According to r2SCAN+D3(BJ), ZrPoTe in P63mc has a unit cell volume of 194.4 Å³ and a number of atoms in the cell of 6.
At the DFT (LDA) level, FeSe in No. 129 (remark: doubtful) shows a cell volume V of 68.34 Å³ and a number of atoms in the cell of 4.
According to r2SCAN+U, CrRh3O6 in No. 14 has a unit cell volume (80 atoms) of 812.8 Å³.
According to r2SCAN+U, Tl2FeCrF6 in No. 139 has a volume of the conventional unit cell (20 atoms) of 302.2 Å³.
At the DFT-r2SCAN level, rock-salt HgO in Fm-3m shows a cell volume of 114.6 Å³, a number of formula units Z of 4 and a volume per atom of 14.32 Å³.
At the rev-vdW-DF2 level, H2TeNF5 in No. 4 shows a unit cell volume (Z = 2) of 219.3 Å³.
At the DFT-PBE level, cubic Li2S shows a cell volume of 185.8 Å³ and a number of atoms in the cell of 12.
At the DFT-r2SCAN level, VIrCo in No. 194 shows a unit-cell volume of 73.76 Å³ and a number of atoms in the cell of 6.
At the DFT-PBEsol level, WNb4 in No. 12 shows a unit cell volume of 170.1 Å³ and a number of formula units Z of 2.
At the MACE-MPA-0+D3(BJ) (machine-learned potential) level, BeHgZn3S3Te2 in No. 8 shows a unit cell volume (20 atoms) of 447.4 Å³.
At the DFT-r2SCAN level, FeNi3Si2 in No. 164 shows a unit cell volume (Z = 1) of 65.10 Å³ and a volume per atom of 10.85 Å³.
According to PET-OMAD-S (machine-learned potential), Ga2AlPAs2 in No. 119 has a unit cell volume (12 atoms) of 262.6 Å³.
At the r2SCAN+rVV10 level, K2CaMgBi2 in No. 26 shows a unit cell volume of 398.3 Å³ and a number of atoms in the cell of 12.
At the MACE-MPA-0 (machine-learned potential) level, Ge2BiSbTeSe4 in No. 8 shows a conventional cell volume of 535.4 Å³, a number of formula units Z of 2 and a volume per atom of 29.74 Å³.
According to MACE-MPA-0 (machine-learned potential), CoNiAu2Sn8 in No. 139 has a unit cell volume of 560.7 Å³ and a number of formula units Z of 2.
According to r2SCAN+D3(BJ)-ATM, rutile HfO2 has a conventional cell volume (6 atoms) of 75.08 Å³.